| compound | space group | theory | result |
|---|---|---|---|
| Mg-Ga compound Mg7Ga3 | C2/m, #12 | DFT-r2SCAN | energy above the ground-state hull 42 meV per atom; atomization energy per atom 2.15 eV per atom; DOS(E_F) 0.35 per eV per atom; bare linear specific-heat coefficient γ_b 8.3 mJ/(mol K²); theoretical density 3.15 g/cc |
| ScNi2Si | P63/mmc | DFT-r2SCAN | energy above the ground-state hull 40 meV per atom; atomization energy per atom 5.25 eV per atom; DOS(E_F) 0.49 per eV per atom; bare linear specific-heat coefficient γ_b 4.68 mJ/(mol K²); theoretical density 5.81 g/cc |
| Ca-Pt-Ag compound Ca5Pt2Ag2 | Cmce, #64 | DFT-r2SCAN | energy above the ground-state hull 37 meV per atom; atomization energy per atom 3.66 eV per atom; DOS(E_F) 0.50 per eV per atom; bare linear specific-heat coefficient γ_b 10.53 mJ/(mol K²); theoretical density 5.75 g/cc; ΔH_f (incl. SOC) -0.580 eV per atom |
| SrRh4As2 | P42/mnm | DFT-r2SCAN | energy above the ground-state hull 18 meV per atom; atomization energy per atom 4.84 eV per atom; DOS(E_F) 0.56 per eV per atom; bare linear specific-heat coefficient γ_b 9.31 mJ/(mol K²); theoretical density 9.19 g/cc |